First-principles data

LaY(AsO$_{4}$)$_{2}$ in I-4, temperature: 600 K by r2SCAN -> lattice thermal conductivity (a) 3.6 W/(m K), lattice thermal conductivity (b) 3.6 W/(m K), lattice thermal conductivity (c) 2.4 W/(m K)
Hf$_{2}$NiN in Cmcm by r2SCAN -> net magnetic moment 0.0 μB per atom